Computed values

With r²SCAN, we obtain for Y8As3S4 (space group C2/m) a ħω_p (r²SCAN) of 2.83 eV, a r2SCAN resistivity of a square wire of width 8 nm at 300 K of 72.8 uOhm cm, a ρph(77 K) from Ziman's formula with r2SCAN of 6.63 uOhm cm, a r2SCAN Drude scattering time τ at 300 K of 13.5 fs, a r2SCAN relative temperature coefficient of the electron-phonon resistivity, d(ln ρ)/dT, at 300 K of 0.367 % per K and a ratio of the largest to the smallest principal resistivity calculated with r2SCAN of 1.08.